PBEsol+D3(BJ) predicts that cubic CsGeI₃ in Pm-3m, no. 221 has a unit cell volume of 189.1 Å³ and a number of atoms in the cell of 5. r²SCAN gives Pt₂Ni₃CuAl₆ in Amm2, no. 38 a unit cell volume (Z = 2) of 307.5 Å³.